Computed values

Crystal	Symmetry	Method	Hill shear modulus [GPa]	Hill-averaged Young's modulus [GPa]	Poisson's ratio (Voigt–Reuss–Hill average)	Speed of sound (longitudinal, polycrystalline) [km s⁻¹]	Transverse sound velocity v_t of the polycrystalline aggregate [km s⁻¹]
Cs2TlBr3	Immm	PBEsol	6.12	16.13	0.318	2.225	1.150